crystal & symmetry & system & theory & remark & result \\
\hline
O3SnSr & Imma & +2.25% shear, axes [001] and [100] & rigid-ion Morse (force field) & doubtful & energy relative to the unstrained cell 0.888 meV/atom; shear stress 1.285 GPa \\
anti-Ruddlesden–Popper Bi2Ca4O & - & +1.5% shear, axes [100] and [001] & r2SCAN+D3(BJ)-ATM & - & energy relative to the unstrained cell 0.522 meV/atom; shear stress 0.428 GPa \\
Br5ClGeRb2 & I4mm & (001) in-plane biaxial strain of +1.6% & PET-MAD-S 1.6 (machine-learned potential) & - & energy relative to the unstrained cell 0.759 meV/atom; mean in-plane stress, positive in tension 0.239 GPa \\
MgC2 & P42/mnm & -0.5% biaxial strain in the (001) plane & r2SCAN & - & energy relative to the unstrained cell 0.454 meV/atom; mean in-plane stress, positive in tension -1.179 GPa \\
As3B5PSb & R3m & (0001) in-plane biaxial strain of -1% & MACE-MPA-0 (machine-learned potential) & - & energy relative to the unstrained cell 2.650 meV/atom; mean in-plane stress, positive in tension -2.946 GPa \\
Bi2CdS4 & R-3m & -1.5% axial strain in the [1-100] direction & MACE-MPA-0+D3(BJ) (machine-learned potential) & - & energy relative to the unstrained cell 1.130 meV/atom; uniaxial stress, positive in tension -0.993 GPa \\
chalcopyrite GeP2Zn & I-42d & (001) in-plane biaxial strain of -1% & AM05 & - & energy relative to the unstrained cell 1.779 meV/atom; mean in-plane stress, positive in tension -1.376 GPa \\
Ag4BrCl3 & I-42m & +1.5% axial strain in the [001] direction & r2SCAN+D3(BJ)-ATM & - & energy relative to the unstrained cell -0.002 meV/atom; uniaxial stress, positive in tension 0.000 GPa \\
Hf2MnRh & P4/mmm & -1.6% axial strain in the [110] direction & SevenNet-l3i5 (machine-learned potential) & - & energy relative to the unstrained cell 0.727 meV/atom; uniaxial stress, positive in tension -0.862 GPa \\
HfMg2O6Ti & R3 & -1.5% axial strain in the [0001] direction & r2SCAN & - & energy relative to the unstrained cell 1.845 meV/atom; uniaxial stress, positive in tension -3.648 GPa \\
Au3In & Pmmn & +0.75% biaxial strain in the (001) plane & HSE06 & doubtful & energy relative to the unstrained cell 1.026 meV/atom \\
BiLa2Te2Y & Imm2 & -1.2% axial strain in the [001] direction & PET-OMat-S (machine-learned potential) & - & energy relative to the unstrained cell 0.514 meV/atom; uniaxial stress, positive in tension -0.424 GPa \\
GeMgS4Zn & I-4 & +2.4% axial strain in the [110] direction & PBEsol & - & energy relative to the unstrained cell 2.227 meV/atom; uniaxial stress, positive in tension 1.386 GPa \\
BaCuLaS2Se & Cmcm & (100) in-plane biaxial strain of +3% & PBEsol & - & energy relative to the unstrained cell 10.95 meV/atom; mean in-plane stress, positive in tension 2.307 GPa \\
Ga4InP4Sb & R3m & +4.5% shear, axes [11-20] and [1-100] & r2SCAN & - & energy relative to the unstrained cell 7.021 meV/atom; shear stress 2.127 GPa \\
Mo2Ta3W3 & Immm & -2.4% axial strain in the [001] direction & PET-OMat-S (machine-learned potential) & - & energy relative to the unstrained cell 7.102 meV/atom; uniaxial stress, positive in tension -5.683 GPa \\
Cd2MgTe3 & C2 & +4.5% shear, axes [100] and [010] & PET-MAD-S 1.6 (machine-learned potential) & - & energy relative to the unstrained cell 3.327 meV/atom; shear stress 0.753 GPa \\
Ba2IrO4 & I4/mmm & +1% (110) biaxial strain, out-of-plane dimension fixed & PET-MAD-S 1.6 (machine-learned potential) & - & energy relative to the unstrained cell 2.539 meV/atom; mean in-plane stress, positive in tension 2.527 GPa \\
Bi2Ge2O7 & Fd-3m & +2.4% axial strain in the [001] direction & PET-OMAD-S+D3(BJ) (machine-learned potential) & - & energy relative to the unstrained cell 4.438 meV/atom; uniaxial stress, positive in tension 5.045 GPa \\
Ag2GeHgSe2Te2 & Fmm2 & ε = +3% along [100], all other strain components zero & r2SCAN+D3(BJ)-ATM & - & energy relative to the unstrained cell 4.743 meV/atom; uniaxial stress, positive in tension 1.677 GPa \\
GaIn3P3Sb & R3m & -3% axial strain in the [1-100] direction & PET-OMat-S (machine-learned potential) & - & energy relative to the unstrained cell 6.084 meV/atom; uniaxial stress, positive in tension -2.348 GPa \\
AlAs3Ga2 & I-4m2 & (001) in-plane biaxial strain of +2% & PBEsol+D3(BJ) & - & energy relative to the unstrained cell 6.000 meV/atom; mean in-plane stress, positive in tension 2.112 GPa \\
Ca2NSbZn & P21/m & (100) in-plane biaxial strain of -1% & PET-OMAD-S (machine-learned potential) & - & energy relative to the unstrained cell 1.400 meV/atom; mean in-plane stress, positive in tension -1.062 GPa \\
D022 Al3V & I4/mmm & +2.4% shear, axes [100] and [001] & PET-OMAD-S (machine-learned potential) & - & energy relative to the unstrained cell 2.274 meV/atom; shear stress 2.161 GPa \\
AsGa6N2P3 & P3m1 & +3% shear, axes [1-100] and [0001] & PBEsol & - & energy relative to the unstrained cell 2.229 meV/atom; shear stress 1.352 GPa \\
In5P4Sb & I-4m2 & +1.5% axial strain in the [001] direction & PBEsol & - & energy relative to the unstrained cell 0.963 meV/atom; uniaxial stress, positive in tension 0.776 GPa \\
GeNi2Sc2 & Immm & +3% (010) biaxial strain, out-of-plane dimension fixed & PET-OMAD-S (machine-learned potential) & - & energy relative to the unstrained cell 21.38 meV/atom; mean in-plane stress, positive in tension 6.994 GPa \\
Ga2NP & R3m & +3% biaxial strain in the (0001) plane & BEEF-vdW & - & energy relative to the unstrained cell 17.26 meV/atom; mean in-plane stress, positive in tension 5.466 GPa \\
GaInN2 & I-42d & (001) in-plane biaxial strain of +0.5% & r2SCAN & - & energy relative to the unstrained cell 0.334 meV/atom; mean in-plane stress, positive in tension 0.944 GPa \\
Ga2InN4Sc & P2/m & ε = +3% along [001], all other strain components zero & r2SCAN & - & energy relative to the unstrained cell 11.64 meV/atom; uniaxial stress, positive in tension 11.35 GPa \\
GeO4Zr & P4/nbm & (001) in-plane biaxial strain of -1% & r2SCAN+D3(BJ) & - & energy relative to the unstrained cell 3.005 meV/atom; mean in-plane stress, positive in tension -4.767 GPa \\
CuGa3As2Te2 & P-4m2 & +1% biaxial strain in the (110) plane & r2SCAN & - & energy relative to the unstrained cell 1.476 meV/atom; mean in-plane stress, positive in tension 0.937 GPa \\